Calculated properties

| formula | symmetry | method | remark | magnetic moment [μB per formula unit] |
|---|---|---|---|---|
| Sb3O4Cl | P2/c | r2SCAN+rVV10 | - | 0.00 |
| cubic scandium mercury nitride Sc3HgN | Pm-3m | r2SCAN | - | 0.00 |
| tetragonal Mn-Hg-Ga compound Mn2HgGa | P4/mmm | PBEsol | other calculations of this phase find no net moment | 5.58 |
| monoclinic palladium iron telluride PdFe2Te4 | C2/m | r2SCAN | another spin order may be lower | 5.20 |
| cubic manganese iridium telluride MnIrTe | F-43m | optB88-vdW | - | 3.99 |
| Bi4GaTe7 | P-3m1 | r2SCAN+rVV10 | - | 0.00 |
| Mn7B3 | P63mc | r2SCAN | - | 7.29 |
| cubic Ti-Mo-Cr compound TiMo2Cr | F-43m | r2SCAN | - | 0.00 |
| triclinic OsHBrCl6 | P1 | r2SCAN+rVV10 | - | 0.00 |
| KLiZnTe2 | I-4m2 | r2SCAN | - | 0.00 |
| cubic Cd4OSe3 | P-43m | r2SCAN | - | 0.00 |
| triclinic silver zinc molybdenum oxide Ag2Zn2Mo3O12 | P1 | HSE06 | - | 0.00 |
| HfTi2O6 | Pbcn | r2SCAN+rVV10 | - | 0.00 |
| La6Rh3Pt | P21/m | r2SCAN | - | 0.00 |
| orthorhombic Fe-Cu compound Fe3Cu | Cmcm | HSE06 | another spin order may be lower | 8.48 |
| tetragonal Cr-Mg-Ga compound Cr4MgGa | P4/nmm | LDA+SOC | not the ground state | 0.00 |
| BaGe2B2O8 | P-3c1 | PBEsol | - | 0.00 |
| orthorhombic Hf-Rh compound HfRh | Cmcm | r2SCAN | - | 0.00 |
| trigonal Mg2In2Se2S3 | P-3m1 | HSE06 | - | 0.00 |
| tetragonal Ba5GeBr4 | I4/m | r2SCAN | - | 0.00 |
| δ-lithium aluminate | - | r2SCAN | - | 0.00 |
| tetragonal zinc nickel oxide Zn2NiO4 | P4_122 | r2SCAN+U | - | 0.00 |
| tetragonal Hf-Co-Ga compound HfCoGa5 | P4/mmm | r2SCAN | - | 0.00 |
| tetragonal cesium sodium hafnium fluoride CsNaHfF6 | P4/nmm | r2SCAN | - | 0.00 |
| lithiated spinel LiVO2 | - | r2SCAN | the magnetic order is undecided | 0.00 |
| tetragonal rubidium silver niobium sulfide Rb2AgNbS4 | I-4 | r2SCAN | - | 0.00 |
| LuY3 | Pm-3m | r2SCAN | - | 0.00 |
| orthorhombic barium silver manganese sulfide BaAg2MnS4 | I222 | r2SCAN | - | 3.22 |
| orthorhombic lithium bismuth oxide LiBiO2 | Ibam | r2SCAN+D3 | - | 0.00 |
| rutile-type cobalt(II) fluoride | - | LDA | other calculations of this phase find no net moment | 3.0 |
| rhombohedral zirconium tantalum carbide ZrTaC2 | R-3m | LDA | - | 0.00 |
| monoclinic lanthanum platinum silicide La2Pt3Si | P2_1/m | r2SCAN | - | 0.00 |